Calculated properties

r2SCAN meta-GGA run on barium tetraborate (BaB4O7) in P21212, orthorhombic finished: magnetic moment = 0.0 μB/atom
r2SCAN+rVV10 run on lead indium uranium chloride (PbIn2UCl8) in P2/m, monoclinic finished: magnetic moment = 0.2 μB/atom
HSE06 hybrid DFT run on barium bismuth copper telluride (BaBiCuTe3) in Pnma, orthorhombic finished: magnetic moment = 0.0 μB/atom
r2SCAN meta-GGA run on intermetallic BaRhPtSn2 in P4/nmm, tetragonal finished: magnetic moment = 0.0 μB/atom